Calculations on Heusler Co2TiSn (Fm-3m) (double counting: fixed, bands: pbesol, kelvin: 600) with PBEsol+DMFT at 600 K with a fixed double counting, paramagnetic yield a DMFT spectral gap in the paramagnetic state of 0.0 eV, a ratio of the DMFT effective mass to the band mass of 2.04, a γ_DMFT per f.u. of 25.9 mJ/(mol K²), a largest long-lived local moment of the paramagnet along a single axis from dynamical mean-field theory of 0.55 μ_B and a maximum DMFT instantaneous local moment √⟨m_z²⟩ of 1.59 μ_B.

With PBEsol+DMFT at 600 K with a fixed double counting, paramagnetic, we obtain for Li2CuFeO4 (I-4m2) (double counting: fixed, bands: pbesol, kelvin: 600) a DMFT spectral gap in the paramagnetic state of 0.0 eV, a largest long-lived local moment of the paramagnet along a single axis from dynamical mean-field theory of 3.78 μ_B and a maximum DMFT instantaneous local moment √⟨m_z²⟩ of 3.90 μ_B.

In experiments on TiSi (Pnma), the band gap is 0 eV (metallic, no gap). With PBEsol+DMFT at 600 K with a fixed double counting, paramagnetic, we obtain for FeB-type titanium monosilicide (Pnma) a DMFT spectral gap in the paramagnetic state of 0.0 eV, a ratio of the DMFT effective mass to the band mass of 1.20, a γ_DMFT per f.u. of 1.4 mJ/(mol K²), a maximum DMFT instantaneous local moment √⟨m_z²⟩ of 1.64 μ_B and a largest long-lived local moment of the paramagnet along a single axis from dynamical mean-field theory of 0.10 μ_B.

Calculations on Ti3CO (C2/c) with PBEsol+DMFT at 600 K with a fixed double counting, paramagnetic yield a DMFT spectral gap in the paramagnetic state of 0.0 eV, a ratio of the DMFT effective mass to the band mass of 1.21, a γ_DMFT per f.u. of 9.8 mJ/(mol K²), a DMFT instantaneous local magnetic moment of 1.59 μ_B and a long-time μ_loc (DMFT) of 0.14 μ_B.